With DFT (r2SCAN), we obtain for CuAlSiSe₄ in #82 a lowest zone-centre optic mode frequency (negative when imaginary) of 73.72 cm-1, a lattice thermal conductivity (κxx + κyy + κzz)/3 at room temperature of 6.104 W/m·K, a lattice thermal conductivity κ⊥ (normal to c) at room temperature of 5.441 W/m·K, a c-axis phonon thermal conductivity κph at room temperature of 7.431 W/m·K and a directionally averaged lattice thermal conductivity at room temperature without isotope scattering of 6.205 W/m·K. Calculations on amorphous Si91Ca9 oxynitride with 52% N with DFT (r2SCAN) (remark: a learned potential made the glass) yield an ε(0) of 7.528. Calculations on Ca8N2P2TeSe in Amm2 with MACE-MPA-0 (machine-learned potential) yield a volume of 23.7 Å3/atom. With DFT (r2SCAN), we obtain for Sc₄Mg₅Ni₂ in #10 a mean Bader basin volume V_Bader of Sc of 14.5 Å^3, a mean Bader basin volume V_Bader of Mg of 22.3 Å^3 and a mean Bader basin volume V_Bader of Ni of 31.7 Å^3. With DFT (r2SCAN), we obtain for CaMg₂Ga in #63 a size of the Mg NMR quadrupolar coupling CQ of 1.95 MHz, a highest nuclear quadrupole resonance frequency of magnesium of 0.534 MHz, a zz component of the Ga electric-field-gradient tensor in its principal axis system of -2.54 ×10²¹ V/m², a ηQ(Ga) of 0.73, a size of the Ga NMR quadrupolar coupling CQ of 10.5 MHz and a highest nuclear quadrupole resonance frequency of gallium of 5.70 MHz. Calculations on a randomly substituted solid solution of BaTi₀.₉₀₅Sn₀.₀₉₅O₃ in #221 with DFT (r2SCAN) (remark: The cell didn't keep the structure that is given, since the atoms of one kind of site moved 0.12 Å together, so its values are those of a distorted form) yield a formation energy from the elements of -3.32 eV atom⁻¹. Calculations on Sr2Ag3Sn in Pmc21 with DFT (r2SCAN) yield an elastic tensor component C44 of 18.8 GPa, an elastic tensor component C55 of 11.8 GPa and an elastic tensor component C66 of 19.7 GPa. Calculations on AlRhF₆ in #148 (uniaxially strained by +3% along [11̄00]) with DFT (PBEsol) yield a strain energy per atom of 1.984 meV atom⁻¹ and a uniaxial stress (tension positive) of 1.874 GPa.